{"compound": "Nb2NiSb", "space_group": "P21/m", "method": "DFT-PBEsol", "lowest optical phonon at the zone centre (negative if imaginary) [cm⁻¹]": 66.64}
{"compound": "BaVNiP2", "space_group": "I-4m2", "method": "DFT-PBEsol", "density of states within about 0.2 eV of the Fermi level [states/eV per atom]": 0.452, "spin polarisation near the Fermi level [%]": 49.28, "shear modulus (Hill average) [GPa]": 47.56, "Young's modulus (Hill average) [GPa]": 119.6, "elastic constant C11 [GPa]": 158.6, "elastic constant C12 [GPa]": 53.51}
{"compound": "Ca2Cu4SnAs3", "space_group": "P-4m2", "method": "DFT-r2SCAN", "wavelength (dip in reflectance) [nm]": 560, "reflectance (dip in reflectance) [%]": 36}
{"compound": "Pa2BeB10", "space_group": "Pbam", "method": "DFT-r2SCAN", "states at the Fermi level [per eV per atom]": 0.47}